With r2SCAN, we obtain for orthorhombic Pt<sub>10</sub>TiTa (Pmmm) a density of states within about 0.4 eV of the Fermi energy of 0.711 states/eV per atom. With PBEsol, we obtain for orthorhombic Zn<sub>2</sub>MgCu<sub>3</sub>Ir<sub>6</sub> (Cmm2) (remark: doubtful: it relaxed to a cell whose proportions differ from the given one's by over 8%) a speed of sound (longitudinal, polycrystalline) of 4.645 km s⁻¹, a S-wave velocity of the polycrystalline material of 2.532 km s⁻¹ and a θ<sub>D</sub> from the mean sound velocity of 352.6 K. With r2SCAN, we obtain for tetragonal Fe<sub>4</sub>Mn (I4/m) a DOS at E<sub>F</sub> of 0.76 per eV per atom. With HSE06, we obtain for Pt3TeS8 (R-3m) a calculated band gap of 0.69 eV. Calculations on orthorhombic GaAuY<sub>4</sub>O (Cmcm) with r2SCAN yield an O NQCC (absolute value) of 2.00 MHz and a highest zero-field quadrupole resonance frequency of the O nuclei of 0.601 MHz. With r2SCAN, we obtain for tetragonal AgRb<sub>2</sub>F<sub>5</sub> (P4/mmm) a √⟨u_c²⟩ of Rb at 298 K of 0.146 Å, a square root of the mean-square displacement (MSD) of Rb along an axis normal to c at 298 K of 0.183 Å, a √⟨u_c²⟩ of Ag at 298 K of 0.088 Å, a square root of the mean-square displacement (MSD) of Ag along an axis normal to c at 298 K of 0.117 Å, a √⟨u_c²⟩ of F at 298 K of 0.166 Å and a square root of the mean-square displacement (MSD) of F along an axis normal to c at 298 K of 0.166 Å. With r2SCAN, we obtain for orthorhombic Sc<sub>3</sub>B<sub>4</sub> (Immm) a Sc 3d projected DOS at the Fermi level (states/eV per Sc atom) of 0.72 and a B 2p projected DOS at the Fermi level (states/eV per B atom) of 0.12. Calculations on tetragonal MgY<sub>2</sub>Ge<sub>2</sub> (P4/mbm) with r2SCAN yield a modulus of elasticity in shear of 61.3 GPa, a Young's modulus of elasticity of 146 GPa, a Poisson coefficient of 0.19, a mass per unit volume of 5.16 g/cm^3, a bulk modulus under hydrostatic loading of 77.8 GPa and an A<sub>U</sub> of 0.36. Calculations on FrK3I4 (Cmmm) with HISS+SOC yield a wavenumber of the lowest-lying optical phonon at the Brillouin zone centre (negative if imaginary) of 24.88 cm^-1. Calculations on InSe(0001) [R3m] on top of BaWO<sub>4</sub>(101) [I4<sub>1</sub>/a] with r²SCAN+rVV10 with HSE06 band edges yield a valence-band edge of InSe above that of BaWO<sub>4</sub> of 1.21 eV and a conduction-band edge of InSe above that of BaWO<sub>4</sub> of -3.88 eV. With r²SCAN+rVV10 with HSE06 band edges, we obtain for Li<sub>2</sub>PdO<sub>2</sub>(001) [Immm] covered by W<sub>5</sub>Si<sub>3</sub>(110) [I4/mcm] (remark: this method failed a lab check: a barrier's change between two metals on one substrate) an n-type Schottky barrier height of 1.34 eV and a p-type Schottky barrier height of 1.91 eV. Calculations on triclinic C<sub>5</sub>H<sub>7</sub>CdCl<sub>2</sub>N<sub>3</sub>O<sub>3</sub> (P-1) with r²SCAN+rVV10 yield an average volume of cadmium atoms by Bader partitioning of 15.8 Å³, an average volume of carbon atoms by Bader partitioning of 7.6 Å³, an average volume of oxygen atoms by Bader partitioning of 16.9 Å³, an average volume of nitrogen atoms by Bader partitioning of 14.0 Å³, an average volume of hydrogen atoms by Bader partitioning of 3.3 Å³ and an average volume of chlorine atoms by Bader partitioning of 32.8 Å³. As measured, Au on ZnO has a Schottky barrier for electrons of 0.645 eV (chemically cleaned, internal photoemission). Calculations on Au on ZnO(000-1) with r²SCAN with HSE06 band edges (remark: this method failed its lab check) yield an n-type Schottky barrier height of 1.18 eV and a p-type Schottky barrier height of 1.32 eV. With r2SCAN, we obtain for monoclinic Ag<sub>2</sub>Ba<sub>6</sub>N (P2<sub>1</sub>/c) an E<sub>hull</sub> of 14 meV atom⁻¹, a cohesive energy E<sub>c</sub> of 2.83 eV per atom and a mass per unit volume of 4.76 g/cm^3. With r²SCAN with spin–orbit coupling, we obtain for AgGaGeSe4 (I-4) an intrinsic a-axis thermopower at 900 K of -676 μV/K and an intrinsic S<sub>cc</sub>(900 K) of -651 μV/K. In the lab, unstrained Al4CO4 (orthorhombic) shows a refractive index of 1.985 (at 589 nm, least principal value). Calculations on orthorhombic Al<sub>4</sub>CO<sub>4</sub> (Cmc2<sub>1</sub>) (biaxial ε<sub>∥</sub> = +0.5%, (001) plane) with r²SCAN+D3(BJ)-ATM yield a wavenumber of the lowest-lying optical phonon at the Brillouin zone centre (negative if imaginary) of 158.9 cm^-1, an average ε<sub>∞</sub> of 3.145 and a n<sub>∞</sub> (orientational average) of 1.773. Calculations on BaSn3Sb2 (C2/m) with r²SCAN+rVV10 yield a Sb 5s electron count per atom (filled states) of 1.7, an occupied Sb 5s band centre relative to E<sub>F</sub> of -9.22 eV, a Sb 5p electron count per atom (filled states) of 3.8 and an occupied Sb 5p band centre relative to E<sub>F</sub> of -2.58 eV. With r2SCAN, we obtain for trigonal ZrB<sub>8</sub> (P-3m1) a volume of 8.8 Å3/atom. With HISS, we obtain for monoclinic Hg<sub>4</sub>ZnMgSe<sub>4</sub>Te<sub>2</sub> (Cm) (pressurized to 8 GPa) a volume of 25.4 Å3/atom. With r2SCAN, we obtain for orthorhombic GaLa<sub>3</sub>Si<sub>3</sub> (Imm2) a formation energy of -0.80 eV per atom. With PBEsol, we obtain for trigonal Al<sub>2</sub>GaP<sub>2</sub>As (P3m1) (biaxial ε<sub>∥</sub> = +1.5%, (0001) plane) a volume of 21.6 Å3/atom. With r2SCAN, we obtain for orthorhombic CaTe<sub>2</sub>O<sub>7</sub> (P2<sub>1</sub>2<sub>1</sub>2<sub>1</sub>) a net spin moment of 0.00 μ_B/atom. Calculations on Fe<sub>75</sub>B<sub>20</sub>Zr<sub>5</sub> metallic glass with r2SCAN (remark: a learned potential made the glass) yield a mass density ρ<sub>m</sub> of 7.289 g/cm^3 and an energy of formation of 0.003 eV per atom. Calculations on orthorhombic Sc<sub>2</sub>SeS<sub>2</sub> (Immm) with r2SCAN yield a bulk/shear modulus ratio of 1.60, a speed of sound (longitudinal) of 5.73 km s⁻¹, a transverse wave speed c<sub>T</sub> of 3.34 km s⁻¹, a v<sub>m</sub> of 3.71 km s⁻¹, a T<sub>D</sub> of 389 K and a minimum lattice thermal conductivity κ<sub>min</sub> of 0.86 W m-1 K-1. With r2SCAN, we obtain for tetragonal Ga<sub>2</sub>ZnRh<sub>4</sub>Co (P4/mmm) a lightness (L*) of 79, a redness (a*) of 1, a CIE b* of 1 and a metric chroma C*<sub>ab</sub> of 1. Calculations on R32 Ni3Se2(10-11) on I41/amd ZrSiO4(110) with r²SCAN+rVV10 (remark: this method failed a lab check: work of separation) yield an interfacial work of separation of 0.33 J m-2. Calculations on monoclinic CoYF<sub>7</sub> (P2<sub>1</sub>/c) with r²SCAN+U yield an E<sub>hull</sub> of 0.0 meV atom⁻¹ and a mass per unit volume of 4.08 g/cm^3. With r2SCAN, we obtain for cubic Cr<sub>2</sub>CoSe<sub>4</sub> (Fd-3m) a μ_0M_s of 0.25 T. Calculations on TlMgRu2O8 (C2/m) with r2SCAN yield a DOS at the Fermi level (SOC included) of 0.30 per eV per atom. Calculations on the (100) surface of TiCoAl (I4mm) (7.0 Å film) with HISS yield a calculated band gap of 0.00 eV. Calculations on monoclinic Zn<sub>2</sub>Ba<sub>2</sub>AsPO (Cm) with r²SCAN shifted to the HSE06 gap yield a calculated E<sub>onset</sub> − E<sub>g</sub> of 0.49 eV, an absorption threshold for vertical transitions at α = 10 μm⁻¹ of 2.72 eV, a coefficient of direct absorption for 589 nm light of 1.7 per μm and an ideal solar cell efficiency η (thickness L = 0.5 μm, direct absorption) of 18.7 %. With the Boltzmann equation for a metal (on r²SCAN's electron-phonon coupling, with PBEsol's spin-orbit correction), we obtain for tetragonal GaCu<sub>3</sub>Te<sub>4</sub> (I-42m) (spin-orbit: if heavy) a phonon-limited electrical resistivity at 300 K (r2SCAN, including any spin-orbit correction) of 28.22 micro-ohm cm, a phonon-limited resistivity at 300 K along the most conductive direction (r2SCAN, with any spin-orbit correction) of 25.97 micro-ohm cm, a r2SCAN electrical resistivity anisotropy ratio (max/min, including any SOC correction) of 1.14, an electron mean free path λ at 300 K (r2SCAN, with any SOC correction) of 8.4 nm, a Drude scattering time τ at 300 K of 14.4 fs and a ρ(300 K) for 8 nm × 8 nm wire (r2SCAN, SOC-corrected where applicable) of 45.3 micro-ohm cm.